HfSe$_3$/PtO$_2$ van der Waals heterostructure / r2SCAN+rVV10 with HSE06 band edges (remark: this method failed a lab check: barrier for holes) / valence band discontinuity ΔE$_v$ (positive if higher in the bottom layer): -2.357 eV